Computed values

r2SCAN meta-GGA gives TiP-type HfAs (P63/mmc, no. 194) a formation energy of -1.17 eV per atom.

r2SCAN+rVV10 gives CdHgS2 (R-3m) (remark: doubtful: it includes the strain energy of another functional's geometry) a formation energy of -0.42 eV per atom.

r2SCAN meta-GGA gives AlGaZnO4 (Imma, no. 74) a formation energy of -2.44 eV per atom.

In the lab, Al2Si2O7 (phase not stated) shows a formation enthalpy of -767.5 kcal/mol (298 K). PBEsol+D3(BJ) predicts that Al2Si2O7 (C2/m, no. 12) (remark: doubtful: it includes the strain energy of another functional's geometry) has a formation energy of -2.96 eV per atom.

r2SCAN meta-GGA gives Al4Ag (Immm, no. 71) a formation energy of 0.03 eV per atom.

r2SCAN+U predicts that MoNi2O6 (Pbcn, no. 60) has a formation energy of -1.31 eV per atom.

r2SCAN meta-GGA predicts that Cu4P3O12 (C2/c, no. 15) has a formation energy of -1.62 eV per atom.

r2SCAN+rVV10 predicts that CuLa2BaS4 (Cmcm, no. 63) has a formation energy of -2.10 eV per atom.